Computed values

Q: What does PET-OMATPES (a learned potential that was trained on r2SCAN), at its own relaxed structure and not DFT's give for orthorhombic CaCl₂ (space group Pnnm, No. 58)?
A: The conventional cell volume is 169.0 Å³, the number of formula units Z is 2 and the volume per atom is 28.16 Å³.

Task: estimate the r2SCAN+rVV10+SOC result for CdGe₂Cl₆ (space group C2/m, No. 12).
Answer: unit-cell volume 451.1 Å³, number of atoms in the cell 18 and volume per atom 25.06 Å³

Task: estimate the r2SCAN result for ScHf2P (space group Cmcm).
Answer: volume of the conventional unit cell 312.3 Å³ and number of formula units Z 4

Q: What does PBEsol give for K2SnAs2 (space group Ibam)?
A: The unit-cell volume (20 atoms) is 666.5 Å³.

Task: estimate the PBE result for LiCo₂O₄ (space group P2/m, No. 10).
Answer: cell volume 66.63 Å³ and number of formula units Z 1

Task: estimate the r2SCAN result for Cd₆Ag₂Ga (space group P3̄m1, No. 164).
Answer: unit cell volume (Z = 1) 180.5 Å³

Q: What does r2SCAN+rVV10 give for Pd₂IBrCl₂ (space group Pc, No. 7)?
A: The unit cell volume is 302.6 Å³ and the number of formula units Z is 2.

Task: estimate the MACE-MPA-0 (machine-learned potential) result for A15 Nb₃Ge.
Answer: unit cell volume 136.6 Å³, number of formula units Z 2 and volume per atom 17.07 Å³

Q: What does r2SCAN give for Au7P10I (space group P-62m)?
A: The cell volume V is 378.7 Å³ and the number of formula units Z is 1.

Task: estimate the TM result for MgHg₃S₄ (space group R3m, No. 160).
Answer: cell volume (hexagonal axes) 599.7 Å³ and number of formula units Z 3

Task: estimate the r2SCAN result for MnCu₁₂Ga₃ (space group P4/mmm, No. 123).
Answer: unit cell volume 195.2 Å³, number of formula units Z 1 and volume per atom 12.20 Å³

Task: estimate the r2SCAN result for Ba₆Os₂ON₆ (space group R3̄, No. 148).
Answer: unit-cell volume (hexagonal axes) 981.0 Å³ and number of atoms in the cell 45